DFT results

Q: What does r2SCAN with HSE06 band edges give for the point defect V_Bi in tetragonal LaBiCu2O2Se2 in P4mm, #99?
A: The (0/−1) acceptor level above the valence band is 0.01 eV, the (0/−1) acceptor level below the conduction band is 1.00 eV, the (−1/−2) double acceptor level above the valence band is 0.04 eV, the (−1/−2) double acceptor level below the conduction band is 0.97 eV, the (−2/−3) triple acceptor level above the valence band is 0.09 eV and the (−2/−3) triple acceptor level below the conduction band is 0.92 eV.

Task: estimate the r2SCAN with HSE06 band edges result for the point defect La_Ba in rhombohedral BaMg3(CO3)4 in R32, #155 (remark: further charges may be stable).
Answer: ZPL (h⁺ capture at q = -1) 4.98 eV, E_rel (h⁺ capture at q = -1) 1.73 eV, mean phonon energy ħω for hole capture at q = -1 103 meV, lower-bound estimate of the Huang–Rhys parameter S for hole trapping in charge state -1 16.8 and vertical emission energy for radiative hole capture by the -1 state 3.25 eV

Task: estimate the r2SCAN result for a freestanding sheet of RhTeBr.
Answer: ionization potential 6.03 eV

Q: What does HSEsol give for cubic BaZrO3 in Pm-3m?
A: The ε(0) is 51.3.
As measured, it has a static permittivity of 40 (ceramic, at 7 GHz).